Simulation summary

r2SCAN meta-GGA gives Ac1 N6 P3 (space group Ibam) an energy above the ground-state hull of 192 meV per atom, an E<sub>coh</sub> of 4.96 eV/atom, a mass per unit volume of 4.64 g/cm3 and a SOC-corrected formation energy of -0.716 eV/atom.

r2SCAN meta-GGA gives P1 S5 Tl1 V1 (space group C2/m) an energy above the ground-state hull of 0.0 meV per atom, an E<sub>coh</sub> of 3.79 eV/atom, a mass per unit volume of 3.77 g/cm3 and a SOC-corrected formation energy of -0.652 eV/atom.